DFT results

- FeSi<sub>4</sub>P<sub>4</sub> in P1, No. 1: r2SCAN meta-GGA largest longitudinal e 0.25 C/m², largest longitudinal d 1.4 pC/N, largest shear d 2.4 pC/N, size of hydrostatic d 1.1 pC/N, largest longitudinal g 8.5 mV m/N, largest thickness coupling k2 0.2 %